Calculated properties

When cubic Ta2Co6B (space group No. 225) is calculated with PBEsol, quasi-harmonic to first order, the direction-averaged linear CTE at 300 K from PBEsol is 7.4 ×10⁻⁶ K⁻¹, the average linear thermal expansion coefficient from 300 to 1000 K calculated with PBEsol is 8.1 ×10⁻⁶ K⁻¹, the Grüneisen γ (PBEsol, 300 K) is 1.81 and the (∂P/∂T)_V at 300 K from PBEsol is 6.04 MPa/K.